Computed values

DFT (PBEsol) gives Sc4SbTe3 in Cmmm a volume of the unit cell of 391.7 Å³ and a number of formula units Z of 2.
SevenNet-l3i5 (machine-learned potential) predicts that Cr8Co intermetallic in I4/mmm has a cell volume of 207.8 Å³ and a number of formula units Z of 2.
DFT (PBEsol) predicts that aluminum cobalt indium nitride (AlCo6InN2) in P4/mmm has a conventional cell volume (10 atoms) of 104.3 Å³.
HSE06 hybrid DFT gives lanthanum aluminum hafnium oxide (La3Al15Hf5O37) in Cc a unit-cell volume of 2647 Å³ and a number of atoms in the cell of 240.